[DFT-r2SCAN] SrMg₂Au₂Ga₂ (space group R3̄m): resistivity times mean free path along worst axis = 19.8 ×10⁻¹⁶ Ω m²
[r2SCAN with HSE06 band edges] Sc11Nb3O24 (space group P1), Nb on Sc's site, site 1a at 0.18 0.36 0.88 (remark: further charges may be stable): transition level above valence band (+2/+1) = 3.70 eV, transition level above valence band (+1/0) = 4.14 eV, transition level below conduction band (+1/0) = 0.66 eV
[DFT-r2SCAN] Sc₂Ir₃ZnSi₄ (space group P4̄m2): states at Fermi level with spin-orbit coupling = 0.49 per eV per atom, cohesive energy with spin-orbit coupling = 5.57 eV/atom
[DFT-r2SCAN] RbKCuF₆ (space group P312): computed least direct gap = 0.40 eV
[DFT-r2SCAN] low-temperature phase MnBi: rms displacement at 298 K (Mn, c) = 0.099 Å, rms displacement at 298 K (Mn, perpendicular to c) = 0.112 Å, rms displacement at 298 K (Bi, c) = 0.110 Å, rms displacement at 298 K (Bi, perpendicular to c) = 0.098 Å
[DFT-r2SCAN] ZnMnSnSe4 (space group Imma): states at Fermi level with spin-orbit coupling = 0.14 per eV per atom
[DFT-r2SCAN] TaNbV₂Ni₂ (space group Amm2): mean Bader charge (Ta) = 0.59 e, mean Bader charge (Nb) = 0.67 e, mean Bader charge (V) = 0.31 e, mean Bader charge (Ni) = -0.94 e
[r2SCAN+rVV10] C₁₀H₈BrN₃O₂ (space group P1̄): elastic constant (C24) = -0.7 GPa, elastic constant (C25) = -0.4 GPa, elastic constant (C26) = -1.3 GPa, elastic constant (C34) = 0.1 GPa, elastic constant (C35) = -2.0 GPa, elastic constant (C36) = -1.3 GPa
[HSE12s] BaScAu (space group P4/nmm), Zr substituting for Sc, 1 in 8: density of states within about 0.4 eV of the Fermi level = 1.112 states/eV per atom
[DFT-r2SCAN] Ti₁₂CuGa₃ (space group P4/mmm): mean Bader charge (Ti) = 0.58 e, mean Bader charge (Cu) = -1.80 e, mean Bader charge (Ga) = -1.71 e
[DFT-r2SCAN] CaAgIn₄ (space group Cmcm): interband ε2 (0.5 eV) = 109, interband ε2 (0.75 eV) = 82, interband ε2 (1 eV) = 61, interband ε2 (1.25 eV) = 50, interband ε2 (1.5 eV) = 43, interband ε2 (2 eV) = 24
[r2SCAN+rVV10 with HSE06 band edges] R-3m Bi4Se3(0001) on R-3m RbNdO2(0001) (remark: this method failed a lab check: a barrier's change between two metals on one substrate; 4f levels left out): electron barrier = 4.06 eV, hole barrier = 0.73 eV
[r2SCAN+rVV10] Ag₃MgCl₈ (space group C2/m): net moment = 0.00 μB/atom
[DFT-r2SCAN] Ti₂NiAl₃ (space group P6₃/mmc): volume = 14.8 Å³/atom
[DFT-PBEsol] Sc₂PdSi₂, film, in (100) orientation,, about 13 Å thick (on the ordered crystal's own axes), with Lu for the outermost Sc: density of states within about 0.2 eV of the Fermi level = 0.599 states/eV per atom
[DFT-r2SCAN] Y₄Mg₂C (space group Cmmm): states at the Fermi level per eV per atom of its element (Y 4d) = 0.68, states at the Fermi level per eV per atom of its element (C 2p) = 0.059
[r2SCAN+rVV10] La₂SeS₂ (space group Cmc2₁): electron mass (along b) = 0.42 m_e, electron mass (along a) = 0.45 m_e, electron mass (along c) = 0.50 m_e
[DFT-r2SCAN] hexagonal YGaO₃ (space group P6₃cm) (remark: signs depend on the cell's orientation): Pockels coefficient (r33) = -0.61 pm/V, Pockels coefficient (r51) = 0.37 pm/V, Pockels coefficient (r13) = 0.23 pm/V
[optB86b-vdW] rutile FeF₂ (space group P4₂/mnm): bulk modulus = 103 GPa; vs observed: bulk modulus = 101 GPa (rutile, ultrasonic)
[DFT-r2SCAN] La₂Cu₂Ag (space group Cmmm): mean Bader basin volume (La) = 23.8 Å³, mean Bader basin volume (Cu) = 19.6 Å³, mean Bader basin volume (Ag) = 29.5 Å³
[DFT-r2SCAN] Ca₂LaGe₄ (space group Immm): electrons per atom (filled shells, Ge 4p) = 3.1, band centre from the Fermi level (filled shells, Ge 4p) = -2.97 eV
[DFT-r2SCAN] Y3Cu4Ge2Si2 (space group Immm): shear modulus = 76.7 GPa, Young's modulus = 186 GPa, Poisson ratio = 0.21, density = 6.35 g/cm³, hydrostatic bulk modulus = 109 GPa, universal anisotropy index = 0.09
[r2SCAN+U and HSE06] 9R-BaMnO3 (space group R-3m): strongest infrared line = 345 cm-1, strongest infrared line's intensity = 1160 km/mol, total infrared intensity = 5317 km/mol, highest polar longitudinal frequency = 730 cm-1
[DFT-r2SCAN] NbW₂VC₄ (space group Cmm2): density of states within about 0.2 eV of the Fermi level = 0.670 states/eV per atom
[DFT-PBEsol] TiCu₂Ga (space group Fm3̄m): energy of formation = -0.28 eV/atom
[r2SCAN+rVV10 with HSE06 band edges] C₁₂H₆Li₂O₄ (space group P2₁/c), point defect V(H), site 4e at 0.5 0.05 0.17 (remark: further charges may be stable): emission width at 300 K (electron capture at charge +1) = 0.43 eV
[r2SCAN+U+rVV10] Rb₂KMnCl₆ (space group P2₁/c): nearest neighbours (Mn–Cl) = 2.31 Å, nearest neighbours (K–Cl) = 2.93 Å, nearest neighbours (Rb–Cl) = 3.27 Å
[r2SCAN with spin–orbit coupling] BaCr₂As₂ (space group I4/mmm): magnetic anisotropy constant = 0.69 MJ/m³, magnetic anisotropy energy = 0.24 meV per magnetic atom
[DFT-r2SCAN] AgAuS₄ (space group P2/c), at 300 K: frequency below which heat is carried in 100 nm grains (50%) = 36 cm-1, frequency below which heat is carried in 100 nm grains (90%) = 127 cm-1
[DFT-r2SCAN] YMg3Co (space group P21/m): net moment = 0.00 μB/atom
[r2SCAN+rVV10] C₈H₁₁N₃O₄ (space group P2₁): electrons per atom (filled shells, C 2p) = 2.5, band centre from the valence band top (filled shells, C 2p) = -6.07 eV, electrons per atom (filled shells, H 1s) = 0.6, band centre from the valence band top (filled shells, H 1s) = -7.30 eV, electrons per atom (filled shells, O 2p) = 4.7, band centre from the valence band top (filled shells, O 2p) = -4.35 eV
[DFT-r2SCAN] Ca₂MgSnN (space group P4/mmm): wavelength (dip in reflectance) = 590 nm, reflectance (dip in reflectance) = 27 %